monoclinic CaLu2HfO6 in P21, #4
functional: r²SCANh
volume of the conventional unit cell: 256.8 Å³
number of formula units Z: 2

Ga2SSe2 in Imm2
functional: PBEsol
volume of the conventional unit cell (10 atoms): 234.3 Å³

Pb3SSeTe in I4mm
functional: r²SCAN
volume of the conventional unit cell (12 atoms): 371.5 Å³

Sr2CuO3 in Immm
functional: PET-OMAD-S (machine-learned potential)
volume of the conventional unit cell: 170.2 Å³
number of atoms in the cell: 12